Simulation summary

We ran DFT-r2SCAN on Zr5InBi3 (P63/mcm) (remark: metallic, and in good metals electrons carry most of the heat) and found that its K/G is 1.85, its longitudinal sound velocity v_L is 4.32 km/s, its v_t is 2.42 km/s, its average sound velocity is 2.69 km/s, its θ_D is 282 K and its minimum lattice thermal conductivity κ_min is 0.63 W m⁻¹ K⁻¹.

When P63/mmc NiSb(10-10) on F-43m AlP(110), fit 4 is calculated with r2SCAN+rVV10 with HSE06 band edges (remark: this method failed a lab check: a barrier's change between two metals on one substrate), the electron Schottky barrier is 0.814 eV and the hole Schottky barrier is 1.45 eV.

We ran r2SCAN+rVV10 on RbPd2Se3 (P-3m1) and found that its E_form is -0.68 eV atom⁻¹.

When NaMnVO4 (Pnma) is calculated with DFT-HSE06, the calculated E_g is 3.57 eV.

We ran r2SCAN+rVV10 on Rb2PbPuSe4 (P2/m) and found that its m_h at 5° to [100] is 0.52 m_e, its hole effective mass along the b axis is 1.5 m_e and its hole effective mass m_h* at 5° from the (001) normal is 3.9 m_e.

We ran r2SCAN+rVV10 on a self-trapped hole (STH) in cesium hexachlorogermanate (Cs2GeCl6) (Fm-3m) and found that its self-trapping energy E_ST is 0.66 eV, its energy level above the valence band maximum is 2.12 eV and its structural distortion energy ΔE_dist is 1.46 eV.

When the (001) surface plane of cobalt orthoborate kotoite (outermost layer Co, subsurface 2 O) is calculated with r2SCAN+U, the surface energy per unit area is 1.12 J/m².

We ran DFT-r2SCAN on TaV2Al (P4/mmm) and found that its average atomic basin volume of tantalum from Bader analysis is 19.7 Å^3, its average atomic basin volume of vanadium from Bader analysis is 13.6 Å^3 and its average atomic basin volume of aluminum from Bader analysis is 14.9 Å^3.

When Ni3Sn4 (C2/m) is calculated with derived from Eliashberg theory (on r2SCAN's linear response, with PBEsol's spin-orbit correction), the pair-breaking current density in the absence of defects is 0.00 MA/cm².

When the Ta 4f7/2 core level of alpha-Ta5Si3 (I4/mcm) is calculated with DFT-HSE06, the BE relative to E_F is 22.13 eV.

When Ag2InGaO4 (P2/m) is calculated with DFT-HSE06, the net magnetic moment μ is 0.00 μB per atom.

When n-type carriers in ScSe2 (C2/m) is calculated with r2SCAN+SOC (remark: The undoped crystal's own electrons and holes change the coefficient by 10 μV/K or more up to 10¹⁹ per cm³ at 600 K and up to 10¹⁹ at 900 K, and the second set's often at heavier doping and lower temperature too. Those values hang on the gap, and on giving electrons and holes the same relaxation time. r2SCAN usually makes a gap too narrow. HSE06 gives these bands a gap of 0.87 eV), the Seebeck coefficient (1e+18 cm⁻³ doping, 300 K) is -480 μV/K, the Seebeck coefficient (1e+19 cm⁻³ doping, 300 K) is -285 μV/K, the Seebeck coefficient (1e+20 cm⁻³ doping, 300 K) is -116 μV/K and the Seebeck coefficient (1e+21 cm⁻³ doping, 300 K) is -33 μV/K.

When InTeI (P21/c) is calculated with DFT-HSE06, the calculated E_g is 2.41 eV.

When Mg18In11 (Cm) is calculated with DFT-r2SCAN, the DOS at the Fermi level is 0.35 per eV per atom.

When p-type carriers in Cs3OCl (Pnma) is calculated with r2SCAN+SOC (remark: The holes are so heavy that they may hop rather than move in bands, which the calculation assumes), the Seebeck coefficient (1e+18 cm⁻³ doping, 900 K) is 876 μV/K, the Seebeck coefficient (1e+19 cm⁻³ doping, 900 K) is 678 μV/K, the Seebeck coefficient (1e+20 cm⁻³ doping, 900 K) is 479 μV/K and the Seebeck coefficient (1e+21 cm⁻³ doping, 900 K) is 282 μV/K.

When ScTaO4 (Cmmm) is calculated with DFT-r2SCAN, the E_form is -3.43 eV atom⁻¹.